DFT results

r2SCAN with HSE06 band edges run on zincblende BeSe (space group F-43m, #216), Be vacancy (V_Be) (remark: further charges may be stable) finished: transition level above valence band (-1/-2) = 1.73 eV, transition level below conduction band (-1/-2) = 1.76 eV
HSE run on PdSe2O5 (space group C2/c), interstitial Li (remark: further charges may be stable) finished: transition level above valence band (+1/0) = 2.01 eV, transition level below conduction band (+1/0) = 0.84 eV